DFT results

| compound | symmetry | theory | result |
|---|---|---|---|
| CuSn4 | P4/mmm | r²SCAN | elastic constant (C11) 83.3 GPa; elastic constant (C12) 52.8 GPa; elastic constant (C13) 41.4 GPa; elastic constant (C33) 105 GPa; elastic constant (C44) 5.6 GPa; elastic constant (C66) 30.7 GPa |
| BaSrVS4 | P21/m | r²SCAN+rVV10 | elastic constant (C46) -4.0 GPa |
| Hf6CrSi2 | P-62m | r²SCAN | elastic constant (C11) 211 GPa; elastic constant (C12) 69.0 GPa; elastic constant (C13) 98.8 GPa; elastic constant (C33) 152 GPa; elastic constant (C44) 96.7 GPa |
| BaAu2ZnSn | I-4m2 | r²SCAN | elastic constant (C11) 104 GPa; elastic constant (C12) 33.3 GPa; elastic constant (C13) 58.4 GPa; elastic constant (C33) 82.2 GPa; elastic constant (C44) 27.9 GPa; elastic constant (C66) 7.1 GPa |
| K3Ge(OH)S3·H2O | P-1 | r²SCAN | elastic constant (C24) -3.4 GPa; elastic constant (C25) 1.3 GPa; elastic constant (C26) 1.4 GPa; elastic constant (C34) 2.8 GPa; elastic constant (C35) -0.1 GPa; elastic constant (C36) -0.1 GPa |
| ZnGa2Se2S2 | P1 | r²SCAN | elastic constant (C45) -0.2 GPa; elastic constant (C46) 0.6 GPa; elastic constant (C56) 0.1 GPa |
| Mn2CoRu | Imm2 | r²SCAN | elastic constant (C11) 199 GPa; elastic constant (C12) 133 GPa; elastic constant (C13) 136 GPa; elastic constant (C22) 294 GPa; elastic constant (C23) 50.3 GPa; elastic constant (C33) 274 GPa |
| C20H28S4 | P-1 | r²SCAN+rVV10 | elastic constant (C24) 2.1 GPa; elastic constant (C25) -0.2 GPa; elastic constant (C26) -2.0 GPa; elastic constant (C34) -1.7 GPa; elastic constant (C35) 2.2 GPa; elastic constant (C36) 1.2 GPa |
| Cr2TiSe4 | C2/m | r²SCAN | elastic constant (C44) 46.2 GPa; elastic constant (C55) 45.1 GPa; elastic constant (C66) 44.0 GPa; elastic constant (C15) -4.4 GPa; elastic constant (C25) 3.4 GPa; elastic constant (C35) 12.9 GPa |
| CuZn5 | Amm2 | r²SCAN | elastic constant (C11) 193 GPa; elastic constant (C12) 79.1 GPa; elastic constant (C13) 73.3 GPa; elastic constant (C22) 158 GPa; elastic constant (C23) 72.7 GPa; elastic constant (C33) 167 GPa |
| ZnCr2F12 | P-1 | r²SCAN+U+rVV10 | elastic constant (C44) 19.0 GPa; elastic constant (C55) 20.8 GPa; elastic constant (C66) 19.1 GPa; elastic constant (C14) 3.1 GPa; elastic constant (C15) -2.3 GPa; elastic constant (C16) 1.2 GPa |
| Zr2Ru | Cmcm | r²SCAN | elastic constant (C11) 265 GPa; elastic constant (C12) 96.6 GPa; elastic constant (C13) 68.6 GPa; elastic constant (C22) 235 GPa; elastic constant (C23) 98.5 GPa; elastic constant (C33) 230 GPa |
| LuRh | Pm-3m | r²SCAN | elastic constant (C11) 214 GPa; elastic constant (C12) 95.3 GPa; elastic constant (C44) 53.8 GPa |
| Rb2BaP4O12 | I-4 | r²SCAN | elastic constant (C11) 47.0 GPa; elastic constant (C12) 5.8 GPa; elastic constant (C13) 12.8 GPa; elastic constant (C33) 55.0 GPa; elastic constant (C44) 19.3 GPa; elastic constant (C66) 17.2 GPa |
| Ba2InBi4 | I4/mmm | r²SCAN+rVV10 | elastic constant (C11) 74.3 GPa; elastic constant (C12) 17.4 GPa; elastic constant (C13) 22.2 GPa; elastic constant (C33) 68.9 GPa; elastic constant (C44) 23.5 GPa; elastic constant (C66) 15.0 GPa |
| Cs3Nb2S11 | P21/c | r²SCAN+rVV10 | elastic constant (C11) 26.9 GPa; elastic constant (C12) 14.4 GPa; elastic constant (C13) 12.2 GPa; elastic constant (C22) 30.9 GPa; elastic constant (C23) 10.0 GPa; elastic constant (C33) 29.0 GPa |